{"compound": "melt-quenched amorphous Si-N-O (40 at.% N and 20 at.% O, balance Si)", "system": "Pb_Si", "method": "HSE06", "remark": "this method missed its lab check in oxides; a learned potential made the glass; only 3 of 6 sites gave a value", "site-to-site standard deviation of the vertical transition level (-2 → -1) relative to the valence band maximum [eV]": 0.70}
{"compound": "melt-quenched amorphous O-La (40 at.% La, balance O)", "system": "C_i", "method": "HSE06", "remark": "this method missed its lab check; a learned potential made the glass; often inside a band", "site-to-site standard deviation of the vertical transition level (+2 → +3) relative to the valence band maximum [eV]": 0.23}
{"compound": "melt-quenched amorphous O-Hf (33.3 at.% Hf, balance O)", "system": "B_i", "method": "HSE06", "remark": "this method missed its lab check; a learned potential made the glass; only 2 of 6 sites gave a value", "site-to-site standard deviation of the vertical transition level (+2 → +1) relative to the valence band maximum [eV]": 0.33}
{"compound": "melt-quenched amorphous O-Sc (40 at.% Sc, balance O)", "system": "Sn_Sc", "method": "HSE06", "remark": "this method missed its lab check; a learned potential made the glass", "site-to-site standard deviation of the vertical transition level (0 → +1) relative to the valence band maximum [eV]": 0.19, "site-to-site standard deviation of the vertical transition level (0 → -1) relative to the valence band maximum [eV]": 0.16, "site-to-site standard deviation of the vertical transition level (-1 → 0) relative to the valence band maximum [eV]": 0.31}